monoclinic Hg2S2Se3Te5Zn8 (#5) was studied in Stillinger-Weber (force field), where its unit cell volume equals 1036 Å³ and its number of atoms in the cell equals 40.
orthorhombic NbSb2Ta (#44) was studied in SevenNet-0+D3(BJ) (machine-learned potential) (remark: doubtful: it relaxed to a cell whose proportions differ from the given one's by over 8%), where its unit cell volume (8 atoms) equals 164.0 Å³ and its volume per atom equals 20.50 Å³.
tetragonal As2KRh2 (#139) was studied in r²SCAN+rVV10, where its unit cell volume equals 209.4 Å³ and its number of atoms in the cell equals 10.
Within HSE06 hybrid DFT, cubic magnesium hydride (#227) is found to have a unit cell volume of 613.4 Å³ and a number of formula units Z of 16.
hexagonal aluminum monoxycarbide (#187) was studied in DFT (PBEsol), where its unit cell volume equals 42.56 Å³ and its number of formula units Z equals 1.
Within r2SCAN meta-GGA, orthorhombic Fe8Mn4Tb (#42) is found to have a unit cell volume of 719.2 Å³, a number of atoms in the cell of 52 and a volume per atom of 13.83 Å³.
Within r²SCAN+rVV10, Sn2NbSiS6 (P1) is found to have a unit cell volume of 917.6 Å³ and a number of formula units Z of 4.
Within r²SCAN+rVV10, rhombohedral Bi (R-3m) is found to have a unit cell volume (hexagonal axes, 6 atoms) of 213.0 Å³ and a volume per atom of 35.50 Å³.
Within DFT (PBEsol), TiCoNiSi2 (I-4m2) is found to have a unit cell volume of 125.1 Å³ and a number of formula units Z of 2.
orthorhombic AlIn3P2Sb2 (#38) was studied in r2SCAN meta-GGA, where its unit cell volume equals 917.5 Å³, its number of formula units Z equals 4 and its volume per atom equals 28.67 Å³.
TaVO5 (Pmc21) was studied in r2SCAN meta-GGA, where its unit cell volume equals 215.6 Å³ and its number of atoms in the cell equals 14.
tetragonal AgNRuSr2 (#123) was studied in PET-OMAD-S (machine-learned potential), where its unit cell volume (Z = 1) equals 107.8 Å³ and its volume per atom equals 21.56 Å³.